Computed values

tetragonal Mg₄Au₅Al (P4/mmm)
functional: r²SCAN
hull distance: 25 meV/atom
E_coh per atom: 3.31 eV/atom
total density of states (TDOS) at EF: 0.25 per eV per atom
γ_bare: 5.9 mJ/(mol K²)
density: 10.71 g/cm3
spin-orbit-corrected formation energy per atom: -0.564 eV/atom

hexagonal MgRh₂ (P6₃/mmc)
functional: r²SCAN
hull distance: 19 meV/atom
E_coh per atom: 4.51 eV/atom
total density of states (TDOS) at EF: 0.65 per eV per atom
γ_bare: 4.59 mJ/(mol K²)
density: 8.12 g/cm3

trigonal Si₂Te₃ (P3̄1m)
functional: r²SCAN+rVV10
hull distance: 97 meV/atom
E_coh per atom: 3.43 eV/atom
total density of states (TDOS) at EF: 0.41 per eV per atom
γ_bare: 4.80 mJ/(mol K²)
density: 5.15 g/cm3
spin-orbit-corrected formation energy per atom: 0.006 eV/atom
experimental value: Si2Te3 (P-31c): formation enthalpy = -18.6 kcal/mol, or -0.161 eV/atom (298 K); Si2Te3 (hexagonal, P-31c): density = 4.5 g/cm³

tetragonal Mg₅In₂Ga (I4/mmm)
functional: r²SCAN
hull distance: 47 meV/atom
E_coh per atom: 2.12 eV/atom
total density of states (TDOS) at EF: 0.33 per eV per atom
γ_bare: 6.24 mJ/(mol K²)
density: 4.07 g/cm3

Heusler ScPd₂In
functional: r²SCAN
hull distance: 0.0 meV/atom
E_coh per atom: 4.54 eV/atom
total density of states (TDOS) at EF: 0.48 per eV per atom
γ_bare: 4.48 mJ/(mol K²)
density: 8.88 g/cm3

rhombohedral Mg₁₂RuIn₆ (R3̄)
functional: r²SCAN
hull distance: 47 meV/atom
E_coh per atom: 2.26 eV/atom
total density of states (TDOS) at EF: 0.38 per eV per atom
γ_bare: 16.9 mJ/(mol K²)
density: 4.34 g/cm3

CaRuIrP2 (P3221)
functional: r²SCAN
hull distance: 43 meV/atom
E_coh per atom: 5.44 eV/atom
total density of states (TDOS) at EF: 0.32 per eV per atom
γ_bare: 3.80 mJ/(mol K²)
density: 7.45 g/cm3
spin-orbit-corrected formation energy per atom: -0.975 eV/atom

ZrPd4As2 (P42/mnm)
functional: r²SCAN
hull distance: 112 meV/atom
E_coh per atom: 4.53 eV/atom
total density of states (TDOS) at EF: 0.76 per eV per atom
γ_bare: 12.53 mJ/(mol K²)
density: 9.57 g/cm3

Fe5NiPt6 (Cmmm)
functional: r²SCAN
hull distance: 1 meV/atom
E_coh per atom: 5.50 eV/atom
total density of states (TDOS) at EF: 0.46 per eV per atom
γ_bare: 13.0 mJ/(mol K²)
density: 15.11 g/cm3
spin-orbit-corrected formation energy per atom: -0.314 eV/atom

Ni4Al (Imma)
functional: r²SCAN
hull distance: 83 meV/atom
E_coh per atom: 4.70 eV/atom
total density of states (TDOS) at EF: 0.62 per eV per atom
γ_bare: 7.30 mJ/(mol K²)
density: 7.89 g/cm3

orthorhombic Ca₃Rh₂Zn₉ (Immm)
functional: r²SCAN
hull distance: 25 meV/atom
E_coh per atom: 2.54 eV/atom
total density of states (TDOS) at EF: 0.44 per eV per atom
γ_bare: 14.7 mJ/(mol K²)
density: 6.10 g/cm3

tetragonal Sr₂Pt₃AgBi₄ (P4̄m2)
functional: r²SCAN+rVV10
hull distance: 52 meV/atom
E_coh per atom: 4.11 eV/atom
total density of states (TDOS) at EF: 0.33 per eV per atom
γ_bare: 7.8 mJ/(mol K²)
density: 11 g/cm3
spin-orbit-corrected formation energy per atom: -0.474 eV/atom